Calculated properties

* cubic intermetallic ScAgCuIn in F-43m, +2% biaxial strain parallel to (001): PET-OMat-S (machine-learned potential) lowest optical-branch frequency at the BZ center (negative for an imaginary mode) 96.44 cm-1
* hexagonal zinc platinum oxide ZnPtO2 in P-6m2: r²SCAN ΔEf -0.85 eV atom⁻¹
* tetragonal intermetallic Mg2CoRh9 in P4/mmm: r²SCAN average Bader volume per Mg atom 4.9 Å3, average Bader volume per Co atom 10.1 Å3, average Bader volume per Rh atom 16.3 Å3
* ordered GeSe0.25S0.75 in P-1, No. 2, neodymium atom occupying a germanium lattice site, Wyckoff 2i, at 0.38 0.25 0.88 in direct coordinates: r2SCAN+rVV10 with HSE06 band edges (remark: further charges may be stable; 4f levels left out) E(+/0) - E_VBM 1.62 eV, E_CBM - E(+/0) 0.01 eV
* MgPt5Al2 in I4/mmm, (100) surface, 10.0 Å film: HSE06 computed Eg 0.00 eV
* monoclinic intermetallic Y3Ru2Zn4 in C2/m: r²SCAN C46 13.2 GPa
* orthorhombic In3AgPt2Y2La in Amm2: r²SCAN DOS at EF with SOC 0.46 per eV per atom
* rhombohedral intermetallic Ti3Pd2In2 in R-3m: r²SCAN plasma energy 2.34 eV, root mean square (RMS) electron velocity on the Fermi surface 2.95 ×10⁵ m/s, ρ0λ product 29.3 ×10⁻¹⁶ Ω m², smallest intraband plasma frequency 2.27 eV, maximum Drude plasma frequency 2.47 eV, resistivity × MFP along the best axis 27.7 ×10⁻¹⁶ Ω m²
* AgCoF6 in P-1: r2SCAN+U (remark: without scattering by spins) r2SCAN+U phonon thermal conductivity in the a direction at 300 K from Boltzmann transport theory 4.24 W/m-K, lattice thermal conductivity along the b axis at 300 K (BTE, r2SCAN+U) 2.86 W/m-K, lattice thermal conductivity along the c axis at 300 K (BTE, r2SCAN+U) 5.62 W/m-K, largest eigenvalue of κ_lat (r2SCAN+U, phonon BTE, T = 300 K) 5.66 W/m-K, directionally averaged isotopically pure lattice thermal conductivity κ_lat at 300 K from the Boltzmann transport equation with r²SCAN+U 3.86 W/m-K
* orthorhombic cesium cerium scandium sulfide CsCeScS5 in Cmcm: r2SCAN+rVV10 shifted to the HSE06 gap computed excess of the optical onset over the energy gap 0.19 eV, photon energy at which the direct absorption coefficient reaches 10 μm⁻¹ 2.43 eV, α at 589 nm (direct transitions only) 2.3 per μm, limiting efficiency of a 0.5-micrometre-thick solar cell based on the direct absorption spectrum 21.5 %
* monoclinic calcium niobium fluoride CaNbF6 in C2: r2SCAN shifted to the HSE06 gap computed excess of the optical onset over the energy gap 0.05 eV, photon energy at which the direct absorption coefficient reaches 10 μm⁻¹ 8.06 eV, α at 589 nm (direct transitions only) 0.00 per μm, limiting efficiency of a 0.5-micrometre-thick solar cell based on the direct absorption spectrum 4.3 %
* orthorhombic intermetallic Mg3IrBi in Pmma: r²SCAN electronic DOS at the Fermi energy 0.28 per eV per atom
* CaScZn4 in Pmmm, +2% biaxial strain in the (001) plane, other dimensions held: r²SCAN lowest optical-branch frequency at the BZ center (negative for an imaginary mode) 85.96 cm-1
* monoclinic RhPbH2F8 in C2/m: r2SCAN+rVV10 electric field gradient (EFG) Vzz at lead nuclei -34.6 ×10²¹ V/m², (Vxx − Vyy)/Vzz at the Pb site 0.52, electric field gradient (EFG) Vzz at rhodium nuclei -19.3 ×10²¹ V/m², (Vxx − Vyy)/Vzz at the Rh site 0.95, electric field gradient (EFG) Vzz at hydrogen nuclei 2.22 ×10²¹ V/m², (Vxx − Vyy)/Vzz at the H site 0.02
* orthorhombic rubidium gold oxide RbAuO2 in Cmcm: GGA-PBEsol static dielectric constant κ 6.2
* Ir5Al in Cmmm: r²SCAN Ir 5d orbital occupancy per atom 7.9, occupied Ir 5d band center relative to the Fermi level -3.67 eV, Al 3p orbital occupancy per atom 2.3, occupied Al 3p band center relative to the Fermi level -4.93 eV